Computed values

lithium molybdenum technetium oxide Li4MoTc2O12 (space group Pnma)
functional: r2SCAN meta-GGA
total magnetic moment per formula unit: 0.00 μB

CeTa3O9 (space group Ima2)
functional: r2SCAN meta-GGA
total magnetic moment per formula unit: 0.00 μB

copper magnesium aluminum sulfide CuMgAlS3 (space group C2221)
functional: HSE06 hybrid DFT
total magnetic moment per formula unit: 0.00 μB

Mn-Mo compound Mn3Mo (space group Immm)
functional: WC
remark: another spin order may be lower
total magnetic moment per formula unit: 3.43 μB